FeCrP (P-62m) by r²SCAN → hull distance 53 meV/atom, cohesive energy (E_coh) 4.30 eV per atom, Fermi-level density of states 0.36 per eV per atom, bare electronic specific heat coefficient γ 2.52 mJ/(mol K²), density 6.66 g/cm^3
ErMn4Al8 (I4/mmm) by r²SCAN → hull distance 0.0 meV/atom, Fermi-level density of states 0.28 per eV per atom, bare electronic specific heat coefficient γ 8.7 mJ/(mol K²), density 5.02 g/cm^3, total magnetization excluding 4f moments 0.00 μB per formula unit
6H-perovskite Ir2FeBa3O9 by r²SCAN+U → heat capacity at constant volume (50 K) 69 J/(mol K), heat capacity at constant volume (100 K) 154 J/(mol K), heat capacity at constant volume (200 K) 261 J/(mol K), heat capacity at constant volume (298 K) 309 J/(mol K), heat capacity at constant volume (600 K) 356 J/(mol K), heat capacity at constant volume (1000 K) 368 J/(mol K)
VTiN2 (R-3m), under biaxial strain of -0.75% in the (0001) plane by PBEsol+DMFT → linear specific heat coefficient γ 9.556 mJ/(mol K²)